First-principles data

[DFT (r2SCAN)] strontium zinc molybdenum oxide (Sr2ZnMoO6) (I4/m), (112)-oriented surface, outermost layer 2 O, subsurface O, from the bulk band edges: surface electron affinity χ = 3.95 eV